Formula & Symmetry & Case & Method & Remark & Result & expt. \\
\hline
CrV$_{2}$P$_{3}$O$_{12}$ & C2/c, No. 15 & - & r2SCAN+U & - & absolute value of eQV_zz/h at the vanadium nucleus 8.79 MHz; highest V NQR frequency 1.69 MHz & - \\
MnBa$_{2}$Te$_{3}$ & Pnma, No. 62 & - & r2SCAN+rVV10 & - & mean coefficient of linear thermal expansion at 100 K 12.8 10⁻⁶/K; mean coefficient of linear thermal expansion at 200 K 14.6 10⁻⁶/K; mean coefficient of linear thermal expansion at 300 K 15.0 10⁻⁶/K; mean coefficient of linear thermal expansion at 400 K 15.1 10⁻⁶/K; mean coefficient of linear thermal expansion at 500 K 15.2 10⁻⁶/K; mean coefficient of linear thermal expansion at 700 K 15.3 10⁻⁶/K & - \\
La4Cu3Au & Pmm2 & - & DFT-r2SCAN & - & ⟨q$_{Bader}$⟩(La) 1.24 e; ⟨q$_{Bader}$⟩(Cu) -1.12 e; ⟨q$_{Bader}$⟩(Au) -1.59 e & - \\
Pt(001) bonded to C(001) (diamond type) & - & - & r2SCAN+rVV10 & this method failed its lab check & W$_{sep}$ 3.83 J m-2; work of adhesion W$_{ad}$ (at most 2γ_metal) 3.83 J m-2; contact angle θ 58 ° & Pt on C (graphite): work of adhesion 1.83 J/m² (2073 K, liquid metal, contact angle) \\
GaCa$_{3}$N$_{3}$ & P6$_{3}$/m, No. 176 & T = 300 K & DFT-r2SCAN & - & phononic part of the thermal conductivity for heat flow along the crystallographic a axis 6.9 W/mK; κ$_{L}$ along b 6.9 W/mK; κ$_{lat}$ (c axis) 8.8 W/mK & - \\
CaCm(PO$_{4}$)$_{2}$ & P$\bar{1}$, No. 2 & - & DFT-r2SCAN & - & electric field gradient (EFG) V$_{zz}$ at calcium nuclei 2.32 ×10²¹ V/m²; EFG asymmetry parameter η at the Ca site 0.37; absolute value of eQV_zz/h at the calcium nucleus 2.29 MHz; highest Ca NQR frequency 0.484 MHz & - \\
Au$_{5}$Ag$_{5}$Pt$_{2}$ & Pmma, No. 51 & superlattice with 2/2 periodicity & EAM (force field) & - & bulk modulus B 138 GPa & - \\
1L-WSeTe/1L-MoSe$_{2}$ & - & - & r2SCAN+rVV10 with HSE06 band edges & this method failed a lab check: barrier for holes & ΔE$_{v}$ (MoSe$_{2}$ relative to WSeTe) -0.872 eV & - \\
Ga$_{3}$O$_{7}$As & R3m, No. 160 & - & DFT-r2SCAN & - & high-frequency relative permittivity 3.46; ionic dielectric constant 6.11; refractive index n 1.86; birefringence Δn 0.010; sub-bandgap reflectance 0.091; electronic dipole polarizability 13.7 Å³ per formula unit & - \\
Fe$_{2}$MoTa$_{3}$ & P4/mmm, No. 123 & - & DFT-r2SCAN & - & elastic constant C$_{11}$ 368 GPa; elastic constant C$_{12}$ 151 GPa; elastic constant C$_{13}$ 140 GPa; elastic constant C$_{33}$ 379 GPa; elastic constant C$_{44}$ 57.3 GPa; elastic constant C$_{66}$ 62.7 GPa & - \\
MoTbB$_{4}$ & Pbam, No. 55 & T = 600 K & DFT-r2SCAN & - & frequency below which phonons contribute 50% of κ$_{L}$ 87 cm^-1; frequency below which phonons contribute 90% of κ$_{L}$ 189 cm^-1 & - \\
C9H10N2O4 & P-1 & - & r2SCAN+rVV10 shifted to the HSE06 gap & - & static refractive index n(0) 1.87; high-frequency relative permittivity 3.49; refractive index at 589 nm 1.98; birefringence in the long-wavelength limit 0.604; 589 nm birefringence 0.735; Abbe no. 7.8 & - \\
Ni$_{8}$MoV & P4/m, No. 83 & - & SevenNet-0 (machine-learned potential) & - & c$_{44}$ 91.02 GPa; isotropic Poisson ratio (VRH) 0.366; speed of sound (longitudinal, polycrystalline) 5.543 km s⁻¹; transverse acoustic velocity v$_{T}$ in polycrystalline form 2.549 km s⁻¹; θ$_{D}$ from elastic constants 380.5 K & - \\
MgAgF$_{6}$ & P$\bar{1}$, No. 2 & T = 300 K & DFT-r2SCAN & - & third-order anharmonic force in classically sampled thermal configurations as a percent of the harmonic force 22; % of heat-carrying phonon scattering from 4ph processes 9; tunnelling contribution as a percentage of thermal conductivity 6 & - \\
(101)-oriented HfCuTlS$_{3}$ surface & Pnma, No. 62 & - & DFT-r2SCAN & - & E$_{surf}$ 0.33 J m-2 & - \\
Sr$_{2}$CN$_{2}$Br$_{2}$ & C2/m, No. 12 & - & DFT-r2SCAN & - & electric field gradient (EFG) V$_{zz}$ at strontium nuclei 2.58 ×10²¹ V/m²; EFG asymmetry parameter η at the Sr site 0.78; absolute value of eQV_zz/h at the strontium nucleus 19.1 MHz; highest Sr NQR frequency 3.01 MHz; electric field gradient (EFG) V$_{zz}$ at carbon nuclei -4.21 ×10²¹ V/m²; EFG asymmetry parameter η at the C site 0.05 & - \\
C$_{10}$H$_{12}$CuN$_{2}$O$_{8}$S$_{2}$ & P2$_{1}$/c, No. 14 & - & r2SCAN+rVV10 & - & hole effective mass along c 3.8 m₀; hole effective mass along [010] 26 m₀ & - \\
(10$\bar{1}$2)-oriented PtBa surface & P6$_{3}$/mmc, No. 194 & - & r2SCAN+rVV10 & - & work function φ 2.51 eV & - \\
Zn$_{9}$Hf$_{2}$La & R$\bar{3}$m, No. 166 & - & DFT-r2SCAN & - & bulk modulus B 101 GPa & - \\
Ga$_{3}$BP$_{4}$ & Amm2, No. 38 & - & r2SCAN-L & - & cell volume per atom 19.0 A^3/atom & - \\
BeLiN & P2$_{1}$/c, No. 14 & T = 600 K & DFT-r2SCAN & - & median mean free path of heat carriers 8.7 nm; median group velocity of heat-carrying phonons 5.2 km s⁻¹; median τ of heat-carrying phonons 1.5 ps & - \\
CuC$_{2}$P$_{3}$ & Cmcm, No. 63 & - & r2SCAN+D3(BJ) & without LO-TO splitting & highest Γ-point phonon frequency 1285 cm^-1 & - \\
dicopper tin trisulfide (Cu$_{2}$SnS$_{3}$) & Imm2, No. 44 & under 12 GPa & PET-OMAD-S (machine-learned potential) & - & lowest optical-branch frequency at the BZ center (negative for an imaginary mode) 32.45 cm^-1 & - \\
(11$\bar{2}$0)-oriented Cu$_{3}$Ni$_{4}$Co surface & P3m1, No. 156 & thickness t = 4.9 Å & SOGGA & - & net magnetic moment μ 0.54 μB per atom & - \\